Simulation summary

C4H9NO4S (space group Pc) | r2SCAN+rVV10 | formation energy -0.6 eV atom⁻¹
zinc-blende mercuric oxide | rev-vdW-DF2 (remark: doubtful) | crystallographic density D_x 9.864 g/cc [experiment: HgO (montroydite, Pnma): density 11.211 g/cm³ (298 K, X-ray cell volume)]